DFT results

According to DFT-r2SCAN, Ag2In2GeO6 (C2/m) has a volume of the unit cell (22 atoms) of 320.2 Å³ and a volume per atom of 14.55 Å³.
At the DFT-r2SCAN level, Ti3AlCN MAX phase (P-3m1) shows a conventional cell volume (12 atoms) of 147.4 Å³ and a volume per atom of 12.28 Å³.
At the DFT-r2SCAN level, AgCu2NiS4 (I-42m) shows a conventional cell volume (Z = 2) of 290.7 Å³ and a volume per atom of 18.17 Å³.
At the HSE06+D3 level, Ga7AlTe2Se6 (P3m1) shows a volume of the unit cell of 423.3 Å³, a number of formula units Z of 1 and a volume per atom of 26.45 Å³.